Calculated properties

Ca7Ge [Fm-3m, cubic] / DFT (PBE) / magnetic moment: 0.00 μB/formula unit